r2SCAN with HSE06 band edges predicts that an Au2Ga contact on ZnO(000-1) (remark: this method failed its lab check) has an electron injection barrier of -0.10 eV and a hole injection barrier of 2.59 eV.
r2SCAN with HSE06 band edges gives a NiSi contact on ZnS(110) (remark: this method failed a lab check: a barrier's change between two contacts on one III–V crystal; this method failed a lab check: a barrier's change between two nitrides or other such compounds on Si or Ge) an electron injection barrier of 1.55 eV and a hole injection barrier of 1.81 eV.
r2SCAN with HSE06 band edges predicts that a NiB contact on AlGaN2(0001) (remark: this method failed its lab check) has an electron injection barrier of 2.29 eV and a hole injection barrier of 1.90 eV.
r2SCAN+rVV10 with HSE06 band edges gives tetragonal BaSe3(100) covered by rhombohedral Ti2O3(0001) (remark: this method failed a lab check: a barrier's change between two metals on one substrate) an electron injection barrier of 0.35 eV and a hole injection barrier of 1.50 eV.
r2SCAN with HSE06 band edges gives Ti2AlC on O-terminated diamond(001) (remark: this method failed its lab check) an electron injection barrier of 3.62 eV and a hole injection barrier of 1.67 eV.
r2SCAN with HSE06 band edges gives an Er5Si3 contact on Si(111), with interfacial Zr (remark: this method failed its lab check; 4f levels left out) an electron injection barrier of 0.24 eV and a hole injection barrier of 0.88 eV.
r2SCAN+rVV10 with HSE06 band edges predicts that cubic MgO(100) covered by tetragonal Mo3B2(201) (remark: this method failed a lab check: a barrier's change between two metals on one substrate) has an electron injection barrier of 3.40 eV and a hole injection barrier of 3.29 eV.
r2SCAN+rVV10 with HSE06 band edges predicts that orthorhombic CdP2(100) covered by cubic LaSn3(100) (remark: this method failed a lab check: a barrier's change between two metals on one substrate) has an electron injection barrier of 1.02 eV and a hole injection barrier of 1.09 eV.
r2SCAN+rVV10 with HSE06 band edges gives Pt3Sn(111)/BaO-ended BaTiO3(001) (remark: the interface didn't stay intact) an electron injection barrier of 1.87 eV.
r2SCAN+rVV10 with HSE06 band edges gives Pmmn Ag3Sn(100) on Pn-3m Cu2O(111) (remark: this method failed a lab check: a barrier's change between two metals on one substrate) an electron injection barrier of 0.837 eV and a hole injection barrier of 1.11 eV.
r2SCAN with HSE06 band edges gives RuO2 on 3C-SiC(110) (remark: this method failed its lab check) an electron injection barrier of 1.32 eV and a hole injection barrier of 0.90 eV.
r2SCAN+rVV10 with HSE06 band edges gives tetragonal BaAu2O4(101) covered by cubic TaN(100) (remark: this method failed a lab check: a barrier's change between two metals on one substrate) an electron injection barrier of 1.59 eV and a hole injection barrier of 1.41 eV.
r2SCAN+rVV10 with HSE06 band edges gives P63/mmc Cr2AlC(10-10) on Cmcm BaPdS2(110) (remark: this method failed a lab check: a barrier's change between two metals on one substrate) an electron injection barrier of -0.02 eV and a hole injection barrier of 1.22 eV.
r2SCAN+rVV10 with HSE06 band edges predicts that RuAl(110) on CaO(110) (rock salt structure) has an electron injection barrier of 1.86 eV.
r2SCAN+rVV10 with HSE06 band edges predicts that tetragonal HgCdTe2(001) [zincblende (100)] covered by cubic GdSb(100) (remark: this method failed a lab check: a barrier's change between two metals on one substrate; 4f levels left out) has an electron injection barrier of -0.0616 eV and a hole injection barrier of 0.494 eV.
r2SCAN+rVV10 with HSE06 band edges gives monoclinic LaTaO4(001) covered by hexagonal V2AlC(0001) (remark: this method failed a lab check: a barrier's change between two metals on one substrate) an electron injection barrier of 1.29 eV and a hole injection barrier of 3.71 eV.
r2SCAN with HSE06 band edges predicts that a TiNi contact on InGaP2(001) (remark: this method failed its lab check) has an electron injection barrier of 0.72 eV and a hole injection barrier of 1.02 eV.
r2SCAN with HSE06 band edges gives C49-TiSi2 on Si(111), with segregated In (remark: this method failed its lab check) an electron injection barrier of 0.51 eV and a hole injection barrier of 0.61 eV.
r2SCAN+rVV10 with HSE06 band edges predicts that cubic Cu3NbSe4(110) covered by cubic Ta(110) (remark: this method failed a lab check: a barrier's change between two metals on one substrate) has an electron injection barrier of 0.69 eV and a hole injection barrier of 1.46 eV.
r2SCAN+rVV10 with HSE06 band edges gives the Cd(0001)/monolayer MoTe2 contact (remark: this method failed a lab check: a barrier's change between two contacts, against spectra) an electron injection barrier of 0.347 eV and a hole injection barrier of 1.03 eV.
r2SCAN+rVV10 with HSE06 band edges gives tetragonal AlInP2(112) [zincblende (110)] covered by tetragonal Mo5Si3(110) (remark: this method failed a lab check: a barrier's change between two metals on one substrate) an electron injection barrier of 1.18 eV and a hole injection barrier of 1.01 eV.
r2SCAN with hybrid band edges gives a-Al0.5Sc0.5O0.91N0.39 on 4H-SiC (remark: a learned potential made the glass; this method failed a lab check: barrier for electrons) a conduction band offset (CBO, barrier for electrons) of 0.725 eV.
r2SCAN+rVV10 with HSE06 band edges gives cubic SrO(100) covered by cubic DyH2(111) (remark: this method failed a lab check: a barrier's change between two metals on one substrate; 4f levels left out) an electron injection barrier of 1.28 eV and a hole injection barrier of 3.50 eV.
r2SCAN+rVV10 with HSE06 band edges predicts that cubic SiC2N4(111) covered by cubic YMg(111) (remark: this method failed a lab check: a barrier's change between two metals on one substrate) has an electron injection barrier of 1.77 eV and a hole injection barrier of 3.79 eV.